Calculated properties

Q: What does HSE06 + SOC give for holes in Sr3Ag2Sc2O5S2 [I4/mmm]?
A: The (S²σ/τ)_max at T = 300 K is 11 ×10¹⁰ W/(m K² s), the (S²σ/τ)_max at T = 600 K is 18 ×10¹⁰ W/(m K² s) and the (S²σ/τ)_max at T = 900 K is 23 ×10¹⁰ W/(m K² s).

Task: estimate the HSE06 + SOC result for hole carriers in Cu2InAlSe2S2 [P1].
Answer: largest ratio of power factor to scattering time at 300 K with a thermopower of at least 100 μV/K in magnitude 15 ×10¹⁰ W/(m K² s)

Q: What does r2SCAN + SOC give for hole carriers in Ba3Sc4O9 [R-3m]?
A: The (S²σ/τ)_max at T = 300 K is 6.9 ×10¹⁰ W/(m K² s), the (S²σ/τ)_max at T = 600 K is 20 ×10¹⁰ W/(m K² s) and the (S²σ/τ)_max at T = 900 K is 30 ×10¹⁰ W/(m K² s).

Q: What does r2SCAN + SOC give for electron transport in SrGaPO [P63mc]?
A: The (S²σ/τ)_max at T = 300 K is 25 ×10¹⁰ W/(m K² s), the (S²σ/τ)_max at T = 600 K is 69 ×10¹⁰ W/(m K² s) and the (S²σ/τ)_max at T = 900 K is 120 ×10¹⁰ W/(m K² s).

Q: What does HSE06 + SOC give for electron transport in K2Cd(SeO3)2 [R-3m]?
A: The (S²σ/τ)_max at T = 300 K is 14 ×10¹⁰ W/(m K² s), the (S²σ/τ)_max at T = 600 K is 24 ×10¹⁰ W/(m K² s) and the (S²σ/τ)_max at T = 900 K is 29 ×10¹⁰ W/(m K² s).

Q: What does HSE06 + SOC give for electron transport in vacancy-ordered double perovskite cesium hexabromotellurate?
A: The (S²σ/τ)_max at T = 300 K is 11 ×10¹⁰ W/(m K² s), the (S²σ/τ)_max at T = 600 K is 26 ×10¹⁰ W/(m K² s) and the (S²σ/τ)_max at T = 900 K is 34 ×10¹⁰ W/(m K² s).

Task: estimate the r2SCAN + SOC result for hole carriers in TlCdCl3 (thallium cadmium trichloride) [Pnma].
Answer: (S²σ/τ)_max at T = 300 K 8.2 ×10¹⁰ W/(m K² s), (S²σ/τ)_max at T = 600 K 16 ×10¹⁰ W/(m K² s) and (S²σ/τ)_max at T = 900 K 21 ×10¹⁰ W/(m K² s)

Q: What does HSE06 + SOC give for hole carriers in Mg6SiO8 [Fm-3m]?
A: The (S²σ/τ)_max at T = 300 K is 32 ×10¹⁰ W/(m K² s), the (S²σ/τ)_max at T = 600 K is 49 ×10¹⁰ W/(m K² s) and the (S²σ/τ)_max at T = 900 K is 53 ×10¹⁰ W/(m K² s).

Task: estimate the HSE06 + SOC result for electron transport in K2CaV2O7 [P-1] (remark: The electrons are so heavy that they may hop rather than move in bands, which the calculation assumes).
Answer: (S²σ/τ)_max at T = 300 K 3.7 ×10¹⁰ W/(m K² s), (S²σ/τ)_max at T = 600 K 3.5 ×10¹⁰ W/(m K² s) and (S²σ/τ)_max at T = 900 K 3.0 ×10¹⁰ W/(m K² s)

Task: estimate the r2SCAN + SOC result for holes in Pd2GeO6 [C2/m].
Answer: (S²σ/τ)_max at T = 300 K 13 ×10¹⁰ W/(m K² s), (S²σ/τ)_max at T = 600 K 25 ×10¹⁰ W/(m K² s) and (S²σ/τ)_max at T = 900 K 28 ×10¹⁰ W/(m K² s)

Q: What does r2SCAN + SOC give for electron transport in hexagonal yttrium oxide sulfide?
A: The (S²σ/τ)_max at T = 300 K is 6.8 ×10¹⁰ W/(m K² s), the (S²σ/τ)_max at T = 600 K is 19 ×10¹⁰ W/(m K² s) and the (S²σ/τ)_max at T = 900 K is 36 ×10¹⁰ W/(m K² s).

Task: estimate the r2SCAN + SOC result for holes in CaB2O2(OH)4 [C2/c].
Answer: (S²σ/τ)_max at T = 300 K 14 ×10¹⁰ W/(m K² s), (S²σ/τ)_max at T = 600 K 22 ×10¹⁰ W/(m K² s) and (S²σ/τ)_max at T = 900 K 23 ×10¹⁰ W/(m K² s)

Task: estimate the HSE06 + SOC result for electron transport in Ag2CdSnTe3S [Cm].
Answer: largest ratio of power factor to scattering time at 300 K with a thermopower of at least 100 μV/K in magnitude 1.2 ×10¹⁰ W/(m K² s), largest ratio of power factor to scattering time at 600 K with a thermopower of at least 100 μV/K in magnitude 6.1 ×10¹⁰ W/(m K² s) and largest ratio of power factor to scattering time at 900 K with a thermopower of at least 100 μV/K in magnitude 18 ×10¹⁰ W/(m K² s)

Task: estimate the r2SCAN + SOC result for electron transport in ordered ZnTe0.25Se0.75 [R3m].
Answer: (S²σ/τ)_max at T = 300 K 1.4 ×10¹⁰ W/(m K² s), (S²σ/τ)_max at T = 600 K 3.8 ×10¹⁰ W/(m K² s) and (S²σ/τ)_max at T = 900 K 6.9 ×10¹⁰ W/(m K² s)

Task: estimate the HSE06 + SOC result for electron transport in SrAl2O4 (strontium monoaluminate) [C2].
Answer: (S²σ/τ)_max at T = 300 K 2.7 ×10¹⁰ W/(m K² s), (S²σ/τ)_max at T = 600 K 7.6 ×10¹⁰ W/(m K² s) and (S²σ/τ)_max at T = 900 K 14 ×10¹⁰ W/(m K² s)

Q: What does HSE06 give for electron transport in DySb (dysprosium monoantimonide) [Fm-3m]?
A: The (S²σ/τ)_max at T = 300 K is 0.96 ×10¹⁰ W/(m K² s), the (S²σ/τ)_max at T = 600 K is 3.8 ×10¹⁰ W/(m K² s) and the (S²σ/τ)_max at T = 900 K is 8.5 ×10¹⁰ W/(m K² s).

Task: estimate the HSE06 + SOC result for electrons in BeSnAsP [I212121].
Answer: (S²σ/τ)_max at T = 300 K 9.8 ×10¹⁰ W/(m K² s), (S²σ/τ)_max at T = 600 K 40 ×10¹⁰ W/(m K² s) and (S²σ/τ)_max at T = 900 K 85 ×10¹⁰ W/(m K² s)

Q: What does HSE06 + SOC give for hole carriers in rhombohedral perovskite BiAlO3?
A: The (S²σ/τ)_max at T = 300 K is 24 ×10¹⁰ W/(m K² s), the (S²σ/τ)_max at T = 600 K is 45 ×10¹⁰ W/(m K² s) and the (S²σ/τ)_max at T = 900 K is 54 ×10¹⁰ W/(m K² s).

Q: What does r2SCAN + SOC give for electrons in Ge3SeS2 [P21/m] (remark: The undoped crystal's own electrons and holes change the coefficient by 10 μV/K or more up to 10¹⁹ per cm³ at 900 K, and the second set's often at heavier doping and lower temperature too. Those values hang on the gap, and on giving electrons and holes the same relaxation time. r2SCAN usually makes a gap too narrow. HSE06 gives these bands a gap of 0.88 eV)?
A: The largest ratio of power factor to scattering time at 300 K with a thermopower of at least 100 μV/K in magnitude is 5.5 ×10¹⁰ W/(m K² s).

Q: What does r2SCAN + SOC give for hole carriers in α-trisodium hexahydroaluminate?
A: The (S²σ/τ)_max at T = 300 K is 7.2 ×10¹⁰ W/(m K² s), the (S²σ/τ)_max at T = 600 K is 17 ×10¹⁰ W/(m K² s) and the (S²σ/τ)_max at T = 900 K is 23 ×10¹⁰ W/(m K² s).

Q: What does HSE06 + SOC give for hole carriers in Ag2CuPTe4 [I-4]?
A: The largest ratio of power factor to scattering time at 300 K with a thermopower of at least 100 μV/K in magnitude is 3.9 ×10¹⁰ W/(m K² s), the largest ratio of power factor to scattering time at 600 K with a thermopower of at least 100 μV/K in magnitude is 17 ×10¹⁰ W/(m K² s) and the largest ratio of power factor to scattering time at 900 K with a thermopower of at least 100 μV/K in magnitude is 38 ×10¹⁰ W/(m K² s).

Q: What does r2SCAN + SOC give for hole carriers in BaAlSiH [P3m1] (remark: The undoped crystal's own electrons and holes change the coefficient by 10 μV/K or more up to 10¹⁹ per cm³ at 900 K, and the second set's often at heavier doping and lower temperature too. Those values hang on the gap, and on giving electrons and holes the same relaxation time. r2SCAN usually makes a gap too narrow. HSE06 gives these bands a gap of 1.18 eV)?
A: The (S²σ/τ)_max at T = 300 K is 14 ×10¹⁰ W/(m K² s), the (S²σ/τ)_max at T = 600 K is 49 ×10¹⁰ W/(m K² s) and the (S²σ/τ)_max at T = 900 K is 79 ×10¹⁰ W/(m K² s).

Task: estimate the r2SCAN + SOC result for electron transport in Ba3As2P [P-62m] (remark: The undoped crystal's own electrons and holes change the coefficient by 10 μV/K or more up to 10¹⁸ per cm³ at 600 K and up to 10¹⁹ at 900 K, and the second set's often at heavier doping and lower temperature too. Those values hang on the gap, and on giving electrons and holes the same relaxation time. r2SCAN usually makes a gap too narrow. HSE06 gives these bands a gap of 0.91 eV).
Answer: (S²σ/τ)_max at T = 300 K 4.7 ×10¹⁰ W/(m K² s), (S²σ/τ)_max at T = 600 K 16 ×10¹⁰ W/(m K² s) and (S²σ/τ)_max at T = 900 K 29 ×10¹⁰ W/(m K² s)

Q: What does r2SCAN + SOC give for electron transport in AgInGeTe4 [I-4] (remark: The undoped crystal's own electrons and holes change the coefficient by 10 μV/K or more up to 10¹⁹ per cm³ at 900 K, and the second set's often at heavier doping and lower temperature too. Those values hang on the gap, and on giving electrons and holes the same relaxation time. r2SCAN usually makes a gap too narrow. HSE06 gives these bands a gap of 1.10 eV)?
A: The (S²σ/τ)_max at T = 300 K is 8.6 ×10¹⁰ W/(m K² s), the (S²σ/τ)_max at T = 600 K is 24 ×10¹⁰ W/(m K² s) and the (S²σ/τ)_max at T = 900 K is 34 ×10¹⁰ W/(m K² s).